Simulation summary

At the r2SCAN meta-GGA level, Na₂NiVF₇ in Imma, No. 74 shows a cathode specific energy vs. Na metal of 755 Wh/kg.